Calculated properties

1. Si3(BO3)N3 (space group P63/m, No. 176): DFT-r2SCAN volumetric mass density 2.79 g/cm^3, formation energy with respect to competing phases 134 meV per atom, E_coh 6.27 eV atom⁻¹
2. cesium gallium telluride CsGaTe2 (space group I-4m2, No. 119): r2SCAN+rVV10 volumetric mass density 5.29 g/cm^3, formation energy with respect to competing phases 79 meV per atom, E_coh 3.02 eV atom⁻¹
3. strontium calcium gold silicide SrCaAu2Si2 (space group P-6m2, No. 187): DFT-r2SCAN volumetric mass density 6.92 g/cm^3, E_coh 4.05 eV atom⁻¹, D(EF) 0.46 per eV per atom
4. Ra2GaTaO6 (space group Fm-3m): DFT-r2SCAN volumetric mass density 9.71 g/cm^3, formation energy with respect to competing phases 31 meV per atom, E_coh 5.96 eV atom⁻¹
5. Ca-Mn-In compound Ca2Mn5In3 (space group I4/mmm, No. 139): DFT-r2SCAN volumetric mass density 5.23 g/cm^3, E_coh 2.94 eV atom⁻¹, D(EF) 0.391 per eV per atom
6. Sr2CrO3 (space group Immm): DFT-PBE volumetric mass density 5.07 g/cm^3, formation energy with respect to competing phases 31 meV per atom, E_coh 5.15 eV atom⁻¹
7. rubidium lithium tin oxide RbLiSnO2 (space group C2/m, No. 12): optB86b-vdW volumetric mass density 4.33 g/cm^3, formation energy with respect to competing phases 35 meV per atom
8. potassium lithium iridium oxide K3LiIrO4 (space group C2/m, No. 12): DFT-r2SCAN volumetric mass density 4.02 g/cm^3, formation energy with respect to competing phases 105 meV per atom, E_coh 3.92 eV atom⁻¹
9. Sr2ScVO6 (space group C2/m): DFT-PBEsol volumetric mass density 5.08 g/cm^3
10. CaI3(SCN) (space group Pmn21, No. 31): r2SCAN+rVV10 volumetric mass density 3.78 g/cm^3, formation energy with respect to competing phases 191 meV per atom, E_coh 3.77 eV atom⁻¹
11. radium barium fluoride RaBaF4 (space group R-3m, No. 166): vdW-DF3-opt2 volumetric mass density 5.90 g/cm^3, formation energy with respect to competing phases 3 meV per atom
12. chromium fluoride CrF2 (space group P21/c, No. 14): r2SCAN+U volumetric mass density 3.81 g/cm^3; vs experiment: density 3.79 g/cm³ (monoclinic)